{"formula": "ordered Ge0.125Si0.875C", "sg": "R3m", "xc": "DFT (r2SCAN)", "volume of the unit cell (hexagonal axes) [Å³]": 510.7, "number of atoms in the cell": 48, "volume per atom [Å³]": 10.64}
{"formula": "Sc3CuS3Te2", "sg": "P-62m", "xc": "DFT (PBE)", "volume of the unit cell (Z = 1) [Å³]": 298.9}
{"formula": "B8NAs4Sb3", "sg": "P3m1", "xc": "PET-OMAD-S (machine-learned potential)", "volume of the unit cell [Å³]": 228.4, "number of atoms in the cell": 16}
{"formula": "hafnium germanide HfGe", "sg": "Pnma", "xc": "DFT (r2SCAN)", "volume of the unit cell [Å³]": 145.3, "number of atoms in the cell": 8}
{"formula": "KNi3Se6", "sg": "P-31m", "xc": "r²SCAN+rVV10", "volume of the unit cell [Å³]": 247.7, "number of atoms in the cell": 10}
{"formula": "TiSiC2", "sg": "R3m", "xc": "TPSS", "volume of the unit cell (hexagonal axes, 12 atoms) [Å³]": 141.5}
{"formula": "ordered Mg0.25Zn0.75Ni", "sg": "I4/mmm", "xc": "DFT (r2SCAN)", "volume of the unit cell [Å³]": 191.0, "number of atoms in the cell": 16}
{"formula": "niobium phosphide Nb5P6", "sg": "P6_3/mcm", "xc": "PET-MAD-S 1.6 (machine-learned potential)", "volume of the unit cell (Z = 2) [Å³]": 368.3, "volume per atom [Å³]": 16.74}
{"formula": "Y2NiRh intermetallic", "sg": "Fm-3m", "xc": "DFT (r2SCAN)", "volume of the unit cell (Z = 4) [Å³]": 314.1}
{"formula": "rubidium zinc phosphide RbZnP", "sg": "P6_3/mmc", "xc": "DFT (PBEsol)", "volume of the unit cell [Å³]": 153.0, "number of atoms in the cell": 6}
{"formula": "In3Ga4P3Sb4", "sg": "R3m", "xc": "DFT (r2SCAN)", "volume of the unit cell (hexagonal axes, 42 atoms) [Å³]": 1159}
{"formula": "sodium lithium silicide NaLiSi2", "sg": "Imm2", "xc": "DFT (PBE)", "volume of the unit cell [Å³]": 212.1, "number of formula units Z": 2, "volume per atom [Å³]": 26.51}
{"formula": "VFeCu", "sg": "Cmcm", "xc": "DFT (r2SCAN)", "volume of the unit cell [Å³]": 148.1, "number of formula units Z": 4}
{"formula": "HoAgCdZn", "sg": "F-43m", "xc": "DFT (r2SCAN)", "volume of the unit cell (16 atoms) [Å³]": 315.8, "volume per atom [Å³]": 19.74}
{"formula": "NaCl-type ScO", "xc": "DFT (PBE)", "volume of the unit cell [Å³]": 89.28, "number of formula units Z": 4}
{"formula": "Sc2RuFeO6", "sg": "R3", "xc": "PET-OMat-S (machine-learned potential)", "volume of the unit cell (hexagonal axes) [Å³]": 339.2, "number of formula units Z": 3}